HfZr₃P₂ (space group I4mm, tetragonal) was studied in HSE06, where its conventional cell volume equals 217.7 Å³ and its number of formula units Z equals 2.
Y₂Hf₂N₃ (space group C2/m, monoclinic) was studied in PET-OMAD-S (machine-learned potential), where its conventional cell volume (14 atoms) equals 207.3 Å³ and its volume per atom equals 14.81 Å³.